formula & functional & remark & Schottky barrier height for electrons [eV] & Schottky barrier height for holes [eV] \\
\hline
LaIr$_2$/diamond(001) contact & r2SCAN with HSE06 band edges & this method failed its lab check & 4.03 & 1.27 \\
PtSi(011)/BaNiO3(10-10) interface & r2SCAN+rVV10 with HSE06 band edges & this method failed a lab check: a barrier's change between two metals on one substrate & 0.55 & 2.64 \\
PtSe$_2$(0001) [P$\bar{3}$m1] on a Cu$_2$CdGeTe$_4$(001) [I$\bar{4}$2m] substrate & r2SCAN+rVV10 with HSE06 band edges & this method failed a lab check: a barrier's change between two metals on one substrate & 0.41 & 0.12 \\
Er$_3$Si$_5$/InGaP$_2$(001) contact & r2SCAN with HSE06 band edges & this method failed a lab check: a barrier's change between two contacts on one III–V crystal; this method failed a lab check: a barrier's change between two nitrides or other such compounds on Si or Ge; 4f levels left out & 0.43 & 1.31 \\
ScPd on β-Ga2O3(001) & r2SCAN with HSE06 band edges & this method failed its lab check & -0.06 & 4.24 \\
PtIn$_2$(110) [Fm$\bar{3}$m] on a LaAlO$_3$(10$\bar{1}$4) [R$\bar{3}$c] substrate & r2SCAN+rVV10 with HSE06 band edges & this method failed a lab check: a barrier's change between two metals on one substrate & 1.42 & 3.82 \\
single-layer MoSe$_2$ in contact with Ag(100) & r2SCAN+rVV10 with HSE06 band edges & this method failed a lab check: a barrier's change between two contacts, against spectra & 0.521 & 1.284 \\
P-6m2 WN(10-10) on Fm-3m CaTe(100) & r2SCAN+rVV10 with HSE06 band edges & this method failed a lab check: a barrier's change between two metals on one substrate & 1.70 & 0.326 \\
Pd$_2$B(101) [Pnnm] on a TiO$_2$(101) [I4$_1$/amd] substrate & r2SCAN+rVV10 with HSE06 band edges & this method failed a lab check: a barrier's change between two metals on one substrate & 0.20 & 3.39 \\
VN(100) [Fm$\bar{3}$m] on a Mg$_2$Ge(110) [Fm$\bar{3}$m] substrate & r2SCAN+rVV10 with HSE06 band edges & this method failed a lab check: a barrier's change between two metals on one substrate & 0.22 & 0.20 \\
Ag$_3$Sb/4H-SiC(0001) contact & r2SCAN with HSE06 band edges & this method failed its lab check & 1.48 & 1.66 \\
TiSi$_2$(021) [Cmcm] on a SiGe(110) [F$\bar{4}$3m] substrate & r2SCAN+rVV10 with HSE06 band edges & this method failed a lab check: a barrier's change between two metals on one substrate & 0.61 & 0.40 \\